Computed values

Calculations on tetragonal Al4Au3La2Ni (space group P-4m2, no. 115) with r²SCAN yield a wavelength (dip in reflectance) of 580 nm and a reflectance (dip in reflectance) of 48 %.
With r²SCAN, we obtain for rhombohedral AcPt2Th (space group R-3m, no. 166) a wavelength (dip in reflectance) of 420 nm and a reflectance (dip in reflectance) of 23 %.
Calculations on tetragonal Ca2Co (space group I4/mmm, no. 139) with r²SCAN yield a wavelength (dip in reflectance) of 550 nm and a reflectance (dip in reflectance) of 47 %.
Calculations on monoclinic Ca2InPSb (space group P21/m, no. 11) with r²SCAN+rVV10 yield a wavelength (dip in reflectance) of 460 nm and a reflectance (dip in reflectance) of 36 %.
With r²SCAN, we obtain for cubic AgLaYZn (space group F-43m, no. 216) a wavelength (dip in reflectance) of 540 nm and a reflectance (dip in reflectance) of 44 %.
Calculations on hexagonal SiSrZn (space group P63/mmc, no. 194) with r²SCAN yield a wavelength (dip in reflectance) of 440 nm and a reflectance (dip in reflectance) of 29 %.
Calculations on Co4RhPd (space group F-43m) with r²SCAN yield a wavelength (dip in reflectance) of 480 nm and a reflectance (dip in reflectance) of 57 %.
Calculations on monoclinic AuSn3Sr2 (space group Cm, no. 8) with r²SCAN yield a wavelength (dip in reflectance) of 600 nm and a reflectance (dip in reflectance) of 51 %.
Calculations on orthorhombic Mo5Ta6Zn (space group Immm, no. 71) with r²SCAN yield a wavelength (dip in reflectance) of 400 nm and a reflectance (dip in reflectance) of 51 %.
Calculations on monoclinic B2PdRh2 (space group Cc, no. 9) with r²SCAN yield a wavelength (dip in reflectance) of 500 nm and a reflectance (dip in reflectance) of 39 %.
With r²SCAN, we obtain for rhombohedral C3Pt2Ti5 (space group R-3m, no. 166) a wavelength (dip in reflectance) of 430 nm and a reflectance (dip in reflectance) of 44 %.
Calculations on tetragonal CrRh2Zn (space group P4/mmm, no. 123) with r²SCAN yield a wavelength (dip in reflectance) of 400 nm and a reflectance (dip in reflectance) of 55 %.
With r²SCAN, we obtain for tetragonal AuMg2Ni (space group P4/mmm, no. 123) a wavelength (dip in reflectance) of 630 nm and a reflectance (dip in reflectance) of 56 %.
With r²SCAN, we obtain for Ti4C2BiAs (space group P-6m2) a wavelength (dip in reflectance) of 410 nm and a reflectance (dip in reflectance) of 42 %.
With r²SCAN, we obtain for hexagonal Cr2P (space group P-62m, no. 189) a wavelength (dip in reflectance) of 650 nm and a reflectance (dip in reflectance) of 43 %.
With r²SCAN, we obtain for tetragonal AlNi4Sc5 (space group P4/mmm, no. 123) a wavelength (dip in reflectance) of 520 nm and a reflectance (dip in reflectance) of 39 %.
With r²SCAN, we obtain for trigonal CrMn2 (space group P-3m1, no. 164) a wavelength (dip in reflectance) of 600 nm and a reflectance (dip in reflectance) of 25 %.
With r²SCAN, we obtain for Ba2LaAg2TaO8 (space group P4/mmm) a wavelength (dip in reflectance) of 500 nm and a reflectance (dip in reflectance) of 8 %.
Calculations on orthorhombic NiPdRhS4 (space group Imma, no. 74) with r²SCAN yield a wavelength (dip in reflectance) of 560 nm and a reflectance (dip in reflectance) of 44 %.
With r²SCAN, we obtain for cubic CGa2NSc6 (space group Fm-3m, no. 225) a wavelength (dip in reflectance) of 540 nm and a reflectance (dip in reflectance) of 44 %.
Calculations on monoclinic Cu3PdZr4 (space group Cm, no. 8) with r²SCAN yield a wavelength (dip in reflectance) of 440 nm and a reflectance (dip in reflectance) of 44 %.
With r²SCAN, we obtain for tetragonal Ni2YZn4 (space group P42/mnm, no. 136) a wavelength (dip in reflectance) of 480 nm and a reflectance (dip in reflectance) of 52 %.
Calculations on SrGaGe (space group P63/mmc) with r²SCAN yield a wavelength (dip in reflectance) of 570 nm and a reflectance (dip in reflectance) of 41 %.
With r²SCAN, we obtain for tetragonal Ga2NbV (space group P4/mmm, no. 123) a wavelength (dip in reflectance) of 420 nm and a reflectance (dip in reflectance) of 43 %.